First-principles data

At the r2SCAN+rVV10 level, C34H30N2NiO12 [P-1, triclinic] shows an energy above the hull (EAH) of 165 meV/atom, an atomization energy per atom of 5.18 eV/atom and a mass per unit volume of 1.58 g/cc.
At the r²SCAN level, K2Sc2HfS6 [C2/m, monoclinic] shows an energy above the hull (EAH) of 0.0 meV/atom, an atomization energy per atom of 5.09 eV/atom, a mass per unit volume of 3.30 g/cc and a spin-orbit-corrected formation energy per atom of -2.010 eV/atom.
According to r2SCAN+rVV10, Ir(HF2)F4 [C2/m, monoclinic] has an energy above the hull (EAH) of 29 meV/atom, an atomization energy per atom of 3.51 eV/atom, a mass per unit volume of 5.25 g/cc and a spin-orbit-corrected formation energy per atom of -1.634 eV/atom.
At the r2SCAN+rVV10 level, K2ScPuTe4 [P2/m, monoclinic] shows an energy above the hull (EAH) of 12 meV/atom, an atomization energy per atom of 3.93 eV/atom, a mass per unit volume of 5.30 g/cc and a spin-orbit-corrected formation energy per atom of -1.441 eV/atom.
At the r2SCAN+U level, monocalcium ferrite [I41/amd, tetragonal] shows an energy above the hull (EAH) of 84 meV/atom and a mass per unit volume of 4.20 g/cc. In the lab, CaFe2O4 (Pnma) shows a density of 4.68 g/cm³.
At the r2SCAN+rVV10 level, KZrSe2F [P21/m, monoclinic] shows an energy above the hull (EAH) of 0.0 meV/atom, an atomization energy per atom of 4.89 eV/atom and a mass per unit volume of 4.12 g/cc.
According to r2SCAN+U, FeTi(PO4)2 [P1, triclinic] has an energy above the hull (EAH) of 19 meV/atom and a mass per unit volume of 3.32 g/cc.
According to r²SCAN, K2Si4O9 [P63/m] has an energy above the hull (EAH) of 0.0 meV/atom, an atomization energy per atom of 5.92 eV/atom and a mass per unit volume of 3.08 g/cc. Experimentally, K2Si4O9 (phase not stated) has a density of 2.335 g/cm³.
According to r2SCAN+rVV10, TlCu2RuCl8 [P-1] has an energy above the hull (EAH) of 49 meV/atom, an atomization energy per atom of 3.17 eV/atom, a mass per unit volume of 4.14 g/cc and a spin-orbit-corrected formation energy per atom of -0.836 eV/atom.
According to r²SCAN, Na2RhH2F8 [C2/m, monoclinic] has an energy above the hull (EAH) of 0.0 meV/atom, an atomization energy per atom of 3.66 eV/atom and a mass per unit volume of 3.45 g/cc.
According to r2SCAN+rVV10, Rb2YPuTe4 [P2/m, monoclinic] has an energy above the hull (EAH) of 0.0 meV/atom, an atomization energy per atom of 4.02 eV/atom, a mass per unit volume of 5.59 g/cc and a spin-orbit-corrected formation energy per atom of -1.539 eV/atom.
At the r2SCAN+rVV10 level, caesium hexabromoniobate(V) [C2/c, monoclinic] shows an energy above the hull (EAH) of 0.0 meV/atom, an atomization energy per atom of 3.38 eV/atom and a mass per unit volume of 4.51 g/cc.